Simulation summary

We ran r2SCAN on the point defect V_Au⁰ (next to 2 Au, 6 Ni and 4 Sn) in monoclinic Ni₃Au₂CuSn₂ (Pm) (32-site supercell, all Δμ = 0 relative to the elemental phases) (remark: doubtful: it includes the strain energy of another functional's geometry) and found that its formation energy is -0.02 eV.
When a neutral Se interstitial in WMo3Se5Te3 (Pm) (24-atom cell, from the pure elements) is calculated with vdW-DF-cx (remark: doubtful: it includes the strain energy of another functional's geometry), the formation energy is 2.19 eV.
We ran vdW-DF3-opt2 on the point defect Si_Mg⁰ (site 2 of 2) in tetragonal Mg₂YSi₂ (P4/mmm) (30-site supercell, all Δμ = 0 relative to the elemental phases) (remark: doubtful: it includes the strain energy of another functional's geometry) and found that its formation energy is 1.03 eV.
When a neutral Ti-on-Pd antisite in Ti5Pd (P4/mmm) (24-atom cell, Ti-rich) is calculated with r2SCAN, the formation energy is 1.14 eV.